monoclinic FNbO4Zr (space group Cc) by HSEsol → unit cell volume (28 atoms) 348.6 Å³, volume per atom 12.45 Å³
alpha-CTa2 by AM05 → unit cell volume (3 atoms) 40.65 Å³
monoclinic NbTaZr (space group Cm) by PBEsol → unit cell volume 113.2 Å³, number of formula units Z 2
trigonal Cd2HgMg3Te6 (space group P3m1) by PBEsol → unit cell volume 406.8 Å³, number of atoms in the cell 12
Mg2NbN3 (space group C2/c) by r²SCAN → unit cell volume 248.2 Å³, number of formula units Z 4, volume per atom 10.34 Å³
tetragonal MgMnSi (space group P4/nmm) by r²SCAN → unit cell volume (Z = 2) 100.2 Å³
monoclinic Cd3Hg2S2Te3 (space group Cm) by LDA → unit cell volume (20 atoms) 583.0 Å³
cubic Ge5N8Si (space group F-43m) by SevenNet-0+D3(BJ) (machine-learned potential) → unit cell volume (56 atoms) 546.3 Å³
rhombohedral Al2CoFe4 (space group R-3m) by LDA → unit cell volume (hexagonal axes, 21 atoms) 226.5 Å³, volume per atom 10.78 Å³
trigonal AlLi7Si (space group P3m1) by PBE → unit cell volume 142.3 Å³, number of atoms in the cell 9
cubic InIr2Zr (space group Fm-3m) by LDA → unit cell volume (Z = 4) 267.3 Å³
tetragonal AsO2Y2 (space group I4/mmm) by LDA → unit cell volume 171.0 Å³, number of atoms in the cell 10
monoclinic Cs3NiO6 (space group C2/m) by r2SCAN+U → unit cell volume 994.0 Å³, number of formula units Z 4, volume per atom 24.85 Å³
rhombohedral Al2Ba2Cu (space group R-3m) by HSE12 → unit cell volume (hexagonal axes, Z = 3) 510.8 Å³
monoclinic Si2VZr (space group P2_1/m) by PBEsol → unit cell volume (8 atoms) 121.3 Å³, volume per atom 15.17 Å³
cubic Al2OZr3 (space group P4_132) by r²SCAN → unit cell volume 400.1 Å³, number of atoms in the cell 24, volume per atom 16.67 Å³
rhombohedral Co3CuMo3 (space group R3m) by PBEsol → unit cell volume (hexagonal axes, 21 atoms) 268.6 Å³
cubic Hf2RhZn (space group Fm-3m) by PBEsol → unit cell volume 275.8 Å³, number of formula units Z 4
TiNi5 (space group F-43m) by MACE-MPA-0 (machine-learned potential) → unit cell volume (24 atoms) 284.9 Å³
rhombohedral Br3HgSc (space group R-3) by r2SCAN+rVV10 → unit cell volume (hexagonal axes, 30 atoms) 1034 Å³
monoclinic Ni7PtSi8 (space group Cm) by MACE-MPA-0 (machine-learned potential) → unit cell volume (Z = 2) 401.1 Å³
tetragonal ThCmO4 (space group I4_1/amd) by r²SCAN → unit cell volume (24 atoms) 333.6 Å³
rhombohedral B4InSb5 (space group R3m) by PET-OMAD-S (machine-learned potential) → unit cell volume (hexagonal axes) 616.7 Å³, number of atoms in the cell 30
FeCoAl3 (space group P3m1) by r²SCAN → unit cell volume 70.65 Å³, number of formula units Z 1, volume per atom 14.13 Å³